vanadium(V) oxide (Cmcm) / r2SCAN and r2SCAN+rVV10 / highest longitudinal-optic (LO) polar mode frequency: 1123 cm⁻¹
ZrCu$_4$In (F$\bar{4}$3m) / r2SCAN meta-GGA / interband contribution to ε$_2$ at 3 eV: 11 / interband contribution to ε$_2$ at 5 eV: 12
MnTa$_2$S$_6$ (P$\bar{1}$) / HSE06 hybrid DFT / calculated smallest valence-to-conduction band separation at the same k-point: 0.82 eV / calculated E$_g$ (with SOC): 0.77 eV
Tl(0001)–C(110) (diamond structure) interface / r2SCAN+rVV10 with HSE06 band edges / n-type SBH: 3.95 eV
ZrNb (P4/nmm) / r2SCAN meta-GGA / ħω_p: 5.76 eV / rms Fermi velocity ⟨v_F²⟩^(1/2): 4.31 ×10⁵ m/s / ρ·λ: 6.76 ×10⁻¹⁶ Ω m² / minimum plasma frequency: 4.74 eV / max. plasma freq.: 6.21 eV / figure of merit ρλ along the optimal transport axis: 5.73 ×10⁻¹⁶ Ω m²
Ti$_2$HfCN$_2$ (I4/mmm) / DFT (PBEsol) / length of lattice vector a: 3.101 Å / c-axis length: 12.92 Å / density: 8.398 g/cm3 / mean NN distance: 2.110 Å
CsGa$_3$(SeO$_3$)$_2$F$_6$ (P6$_3$mc) / r2SCAN meta-GGA / ΔE$_{hull}$: 0.0 meV/atom / cohesion energy: 4.16 eV/atom / density: 4.39 g/cm3
ordered Nb$_{0.125}$Ta$_{0.875}$ (P4/mmm) / PET-OMat-S (machine-learned potential) / lowest Γ-point phonon frequency excluding acoustic modes (imaginary reported as negative): 84.31 cm⁻¹
Y7Pt2S2 (Imm2) / r2SCAN meta-GGA / reflectivity (450 nm): 35 % / reflectivity (550 nm): 45 % / reflectivity (633 nm): 46 % / reflectivity (650 nm): 47 %
Ba$_2$Y$_2$O$_5$ (P4/mmm), conduction-band electrons / r2SCAN with spin–orbit coupling / maximum power factor per unit relaxation time (PF/τ) at 300 K: 3.6 ×10¹⁰ W/(m K² s) / maximum power factor per unit relaxation time (PF/τ) at 600 K: 9.5 ×10¹⁰ W/(m K² s) / maximum power factor per unit relaxation time (PF/τ) at 900 K: 17 ×10¹⁰ W/(m K² s)
Nb12Zn3Sn (Pmmm) / r2SCAN meta-GGA / lightness (L*): 82 / CIELAB a* (+ red, − green): 3 / yellowness (b*): 3 / metric chroma C*$_{ab}$: 4
Au4SnSb (C2/m) / r2SCAN meta-GGA / V$_{zz}$(Sn): 9.67 ×10²¹ V/m² / Sn quadrupolar asymmetry parameter η$_Q$: 0.21 / V$_{zz}$(Sb): -2.87 ×10²¹ V/m² / Sb quadrupolar asymmetry parameter η$_Q$: 0.75 / Sb quadrupolar coupling constant C$_Q$ (absolute value): 37.7 MHz / highest nuclear quadrupole resonance frequency of antimony: 10.4 MHz
vacancy-ordered double perovskite rubidium hexachloropalladate (Fm$\bar{3}$m) / r2SCAN+rVV10 / rate of change of the band gap with pressure: -91.9 meV/GPa / calculated band gap volume deformation potential: 1.82 eV / calculated change in the smallest direct energy gap per unit volumetric strain: 1.76 eV / hydrostatic bulk modulus: 19.8 GPa
CaIn2F8 (C2/m) / r2SCAN meta-GGA / density: 4.39 g/cm3 / decomposition energy (negative if stable): 33 meV/atom / cohesion energy: 4.43 eV/atom
Ni$_3$PoO$_6$ (R3) / r2SCAN+U shifted to the HSE06 gap / n$_o$(589 nm): 2.94 / index of refraction for c-polarized light (589 nm): 2.88
BaSrSnO4 (Cmcm) / HSE06 hybrid DFT / calculated band gap E$_g$: 4.4 eV